Compound, Symmetry, System, experiment, Method, Remark, Result
KNa₂PO₃S, Cm, "Sb replacing S, 1 in 4", -, TASK, -, total spin moment per cell 1 μB; highest spin magnetic moment among all atomic sites 0.359 μB
Hf5Ga, Cmmm, -, -, r2SCAN meta-GGA, -, plasma energy 3.24 eV; RMS Fermi velocity 2.90 ×10⁵ m/s; ρ0 × λ 14.5 ×10⁻¹⁶ Ω m²; minimum plasma frequency 3.10 eV; maximum plasma energy ħω_p 3.40 eV; resistivity scaling figure of merit ρλ for the best axis 12.4 ×10⁻¹⁶ Ω m²
film of zinc-blende BeTe(110) on tetragonal ZnSnAs₂(110), -, -, -, r2SCAN+rVV10, -, separation work 1.32 J/m²; minimum distance across the interface 2.22 Å; potential step due to the interface dipole -0.05 eV
Ta₆Nb₃Te₂S₃, P2₁/m, -, -, r2SCAN meta-GGA, -, mean Ta Bader volume 16.8 Å3; mean Nb Bader volume 14.8 Å3; mean Te Bader volume 31.8 Å3; mean S Bader volume 19.2 Å3
Y₂Pd₄Pt₂B, P4/mmm, -, -, r2SCAN meta-GGA, "metallic, and in good metals electrons carry most of the heat", B/G ratio 4.12; vl 4.26 km/s; transverse speed of sound 1.82 km/s; average sound velocity 2.06 km/s; Debye temperature TD 242 K; theoretical minimum κL 0.68 W/mK
L21 TaFe₂Al, -, at 4 GPa, -, HSE06 hybrid DFT, -, calculated energy gap 1.77 eV
non-crystalline SnO₂, -, native O interstitial, -, HSE06 hybrid DFT, this method missed its lab check; a learned potential made the glass; often inside a band, "standard deviation of the vertical -1 → -2 trap level above the valence band edge, taken over sites 0.13 eV"
scheelite-type CaMoO₄, -, -, "formation enthalpy = -2.6705 eV/atom (tetragonal, 298 K)", DFT-LDA, -, formation energy from the elements -2.87 eV/atom
F-43m CuCl(110) on P-4m2 Si3Ge(112) [diamond structure (110)], -, -, -, r2SCAN+rVV10 with HSE06 band edges, this method missed its lab check, VBO (CuCl − Si₃Ge) -1.10 eV
CeCu₃Cl₈, C2/m, -, -, r2SCAN+rVV10, -, magnetic moment at the Ce site -0.68 μB
Rh₃AuB, R3̄m, -, -, r2SCAN meta-GGA, -, worst-axis resistivity scaling figure of merit ρ0 × λ 19.9 ×10⁻¹⁶ Ω m²
La₃MgPt, C2/m, -, -, r2SCAN meta-GGA, -, per-atom electron population of the occupied La(5d) states 2.4; DOS-weighted average of E − EF over occupied La 5d states -1.54 eV; per-atom electron population of the occupied La(4f) states 0.1; DOS-weighted average of E − EF over occupied La 4f states -1.69 eV; per-atom electron population of the occupied Pt(5d) states 8.8; DOS-weighted average of E − EF over occupied Pt 5d states -3.65 eV
ZrAtBr₂, Ama2, -, -, r2SCAN+rVV10, -, absolute value of the spin moment μS at the Zr site (SOC included) 0.17 μB
La₃FeAlS₇, P6₃, -, -, r2SCAN shifted to the HSE06 gap, -, RI at 589 nm (polarization ⊥ c) 2.43; refractive index at 589 nm for light polarized along c 2.44
Cd₂SnPbP₄, I4̄, -, -, HSE06 hybrid DFT, -, volume per atom 26.2 Å³/atom
β-Ga2O3, C2/m, Zr on Ga's site next to interstitial O, -, HSE06 hybrid DFT, -, total spin moment for q = +2 1 μB; total spin moment for q = +1 0 μB; total spin moment for q = -1 0 μB
AgNi₂Sn₄, R3̄m, -, -, HSE06 hybrid DFT, doubtful, density of states within about 0.2 eV of the Fermi energy 0.262 states/eV per atom
YBi(PO₄)₂, I4̄m2, H interstitial, -, DD-RSH-CAM, -, E(+1/-1) - E_VBM 4.92 eV; E_CBM - E(+1/-1) 2.74 eV
YAgTe₂, P4̄2₁m, at 300 K, -, r2SCAN+rVV10, -, phononic part of the thermal conductivity 1.1 W/mK; κL (isotopically pure) 1.1 W/mK; phonon thermal conductivity κph in grains of size 100 nm 0.84 W/mK; thermal diffusivity due to phonons 0.82 mm²/s; CV/V 1.38 MJ/(m³ K); heat-capacity-weighted anharmonic linewidth (% of frequency) 4.6
BaNiSi, Cmce, -, -, r2SCAN meta-GGA, -, spectral reflectance R(λ) at 450 nm 36 %; spectral reflectance R(λ) at 550 nm 46 %; spectral reflectance R(λ) at 633 nm 48 %; spectral reflectance R(λ) at 650 nm 48 %
Mg₂MoO₄(SeO₃), P2₁, at 600 K, -, r2SCAN meta-GGA, -, lattice contribution to the thermal conductivity along a within one grain of size 100 nm 1.3 W/mK; phonon thermal conductivity in the b direction inside one 100 nm grain 1.1 W/mK; lattice thermal conductivity along the c axis within a single 100 nm grain 1.2 W/mK
Sr₃AlP₃, Cmce, "C replacing P, site 8f at 0 0.21 0.4", -, r2SCAN+rVV10 with HSE06 band edges, -, acceptor ionization energy (0/-1) 0.74 eV; E_CBM - E(0/-1) 1.06 eV
cation-ordered rock-salt Li₃NbO₄, -, -, -, SevenNet-0 (machine-learned potential), -, compression modulus 90 GPa
AgMoO₃F, P2₁/m, -, -, r2SCAN meta-GGA, -, mean Ag Bader volume 17.2 Å3; mean Mo Bader volume 9.3 Å3; mean O Bader volume 14.7 Å3; mean F Bader volume 13.1 Å3
Hg₂CdS₃, Cc, Zn replacing Cd, -, the study of a defect in DD-RSH-CAM (with r2SCAN+rVV10's lattice and size correction), -, DD-RSH-CAM donor ionization energy 1.07 eV; DD-RSH-CAM depth of the defect's deepest level from the nearer band edge 0.12 eV
Hf₂ZrO, Pnna, -, -, r2SCAN meta-GGA, -, interband part of Im ε(ω) at a photon energy of 3 eV 14; interband part of Im ε(ω) at a photon energy of 5 eV 8.1
Ag₂V₃S₆Se, P6̄2m, "(101̄0) face, 4.7 Å film", -, HSE06 hybrid DFT, doubtful: it includes the strain energy of another functional's geometry, γ_surf 0.95 J/m²
Bi8Zn16V7SbO48, P1, -, -, r2SCAN meta-GGA, -, formation energy from the elements -1.86 eV/atom
Mn9Co7, Pm-3m, -, -, r2SCAN meta-GGA, -, magnetization M 1.89 μB/atom
LiCoS₂, P3̄m1, -, -, r2SCAN meta-GGA, -, E_above_hull 0.0 meV atom⁻¹; cohesive energy of the solid 3.95 eV/atom; volumetric mass density 3.81 g/cm^3
SrRh₂Sb, R3̄m, -, -, r2SCAN meta-GGA, -, average interband ε₂ between 800 and 2500 nm 22
Y₄MgZn, P4/mmm, -, -, r2SCAN meta-GGA, -, magnetization M 0.00 μB/atom